Calculated properties

Crystal	Space group	Method	Result
monoclinic BaCd2O4Tl2	C2/m	MS1	volume of the unit cell (18 atoms) 374.4 Å³
cubic Ba2MoO6Ti	Fm-3m	optB88-vdW	volume of the conventional unit cell 527.3 Å³; number of atoms in the cell 40
Cd5HgS4Se2	C2	PET-OMat-S+D3(BJ) (machine-learned potential)	cell volume (Z = 2) 550.0 Å³; volume per atom 22.92 Å³
orthorhombic Mg2SSe	Pmc21	PBEsol	cell volume 194.1 Å³; number of formula units Z 2